crystal  space group  functional  result
TaMoS₂Te₂  P6̄m2  PBE+D3(BJ)  conventional cell volume (6 atoms) 126.0 Å³
PdPtAu14  Amm2  r2SCAN meta-GGA  conventional cell volume (Z = 2) 551.0 Å³